{"compound": "AlScY", "space_group": "P-62m, hexagonal", "method": "r²SCAN", "imaginary dielectric function ε_2 (interband only) at 0.5 eV": 29, "imaginary dielectric function ε_2 (interband only) at 0.75 eV": 20, "imaginary dielectric function ε_2 (interband only) at 1 eV": 19, "imaginary dielectric function ε_2 (interband only) at 1.25 eV": 33, "imaginary dielectric function ε_2 (interband only) at 1.5 eV": 26, "imaginary dielectric function ε_2 (interband only) at 2 eV": 14}
{"compound": "Ge4NiRu", "space_group": "I4/mcm, tetragonal", "method": "r²SCAN", "imaginary dielectric function ε_2 (interband only) at 3 eV": 18, "imaginary dielectric function ε_2 (interband only) at 5 eV": 15}
{"compound": "GaIrLaY", "space_group": "Amm2, orthorhombic", "method": "r²SCAN", "imaginary dielectric function ε_2 (interband only) at 0.5 eV": 49, "imaginary dielectric function ε_2 (interband only) at 0.75 eV": 36, "imaginary dielectric function ε_2 (interband only) at 1 eV": 30, "imaginary dielectric function ε_2 (interband only) at 1.25 eV": 31, "imaginary dielectric function ε_2 (interband only) at 1.5 eV": 21, "imaginary dielectric function ε_2 (interband only) at 2 eV": 17}
{"compound": "B2CaPt5", "space_group": "Immm, orthorhombic", "method": "r²SCAN", "imaginary dielectric function ε_2 (interband only) at 3 eV": 15, "imaginary dielectric function ε_2 (interband only) at 5 eV": 6.3}
{"compound": "O2PdSr", "space_group": "Cmme, orthorhombic", "method": "r²SCAN", "imaginary dielectric function ε_2 (interband only) at 0.5 eV": 41, "imaginary dielectric function ε_2 (interband only) at 0.75 eV": 7.8, "imaginary dielectric function ε_2 (interband only) at 1 eV": 3.2, "imaginary dielectric function ε_2 (interband only) at 1.25 eV": 3.5, "imaginary dielectric function ε_2 (interband only) at 1.5 eV": 4.4, "imaginary dielectric function ε_2 (interband only) at 2 eV": 2.6}
{"compound": "AlC2Zr3 MAX phase", "method": "r²SCAN", "imaginary dielectric function ε_2 (interband only) at 3 eV": 14, "imaginary dielectric function ε_2 (interband only) at 5 eV": 9.5}
{"compound": "Rh2Sn3Y3", "space_group": "P-62m, hexagonal", "method": "r²SCAN", "imaginary dielectric function ε_2 (interband only) at 3 eV": 14, "imaginary dielectric function ε_2 (interband only) at 5 eV": 7.1}
{"compound": "CaGa2Pd3", "space_group": "P6/mmm, hexagonal", "method": "r²SCAN", "imaginary dielectric function ε_2 (interband only) at 3 eV": 5.6, "imaginary dielectric function ε_2 (interband only) at 5 eV": 5.0}
{"compound": "Al2C3Zr5", "space_group": "R-3m, rhombohedral", "method": "r²SCAN", "imaginary dielectric function ε_2 (interband only) at 3 eV": 14, "imaginary dielectric function ε_2 (interband only) at 5 eV": 9.6}
{"compound": "Ba2Bi3Pt4Sn", "space_group": "P-4m2, tetragonal", "method": "r2SCAN+rVV10", "imaginary dielectric function ε_2 (interband only) at 3 eV": 8.8, "imaginary dielectric function ε_2 (interband only) at 5 eV": 8.2}
{"compound": "AlCuGaMn", "space_group": "Pmmm, orthorhombic", "method": "r²SCAN", "imaginary dielectric function ε_2 (interband only) at 0.5 eV": 21, "imaginary dielectric function ε_2 (interband only) at 0.75 eV": 16, "imaginary dielectric function ε_2 (interband only) at 1 eV": 15, "imaginary dielectric function ε_2 (interband only) at 1.25 eV": 18, "imaginary dielectric function ε_2 (interband only) at 1.5 eV": 18, "imaginary dielectric function ε_2 (interband only) at 2 eV": 16}
{"compound": "Ca3Cu4Si4", "space_group": "Immm, orthorhombic", "method": "r²SCAN", "imaginary dielectric function ε_2 (interband only) at 3 eV": 7.4, "imaginary dielectric function ε_2 (interband only) at 5 eV": 7.5}
{"compound": "Ge4InLa2Pd3", "space_group": "P-4m2, tetragonal", "method": "r²SCAN", "imaginary dielectric function ε_2 (interband only) at 0.5 eV": 65, "imaginary dielectric function ε_2 (interband only) at 0.75 eV": 27, "imaginary dielectric function ε_2 (interband only) at 1 eV": 21, "imaginary dielectric function ε_2 (interband only) at 1.25 eV": 18, "imaginary dielectric function ε_2 (interband only) at 1.5 eV": 17, "imaginary dielectric function ε_2 (interband only) at 2 eV": 18}
{"compound": "Ca2AgGa2", "space_group": "P4/mbm", "method": "r²SCAN", "imaginary dielectric function ε_2 (interband only) at 3 eV": 4.1, "imaginary dielectric function ε_2 (interband only) at 5 eV": 5.2}
{"compound": "Ga2MgNi2Y", "space_group": "P-3m1, trigonal", "method": "r²SCAN", "imaginary dielectric function ε_2 (interband only) at 3 eV": 9.6, "imaginary dielectric function ε_2 (interband only) at 5 eV": 9.0}
{"compound": "MoSi", "space_group": "Pnma, orthorhombic", "method": "r²SCAN", "imaginary dielectric function ε_2 (interband only) at 3 eV": 17, "imaginary dielectric function ε_2 (interband only) at 5 eV": 12}